Simulation summary

r2SCAN with HSE06 band edges predicts that interstitial S in ZnS (space group P3m1) has a transition level above valence band (+2/+1) of 0.17 eV, a transition level below conduction band (+2/+1) of 3.21 eV, a transition level above valence band (+1/0) of 0.69 eV, a transition level below conduction band (+1/0) of 2.69 eV, a transition level above valence band (0/-2) of 3.06 eV and a transition level below conduction band (0/-2) of 0.32 eV.